Simulation summary

ordered Rb0.5Na2.5P [Immm, no. 71] by r2SCAN+rVV10 -> mean Bader charge (Rb) 0.73 e, mean Bader charge (Na) 0.75 e, mean Bader charge (P) -2.24 e
Sc2Pd3Cu [P-3m1] by r2SCAN -> interband ε2 (3 eV) 9.7, interband ε2 (5 eV) 9.9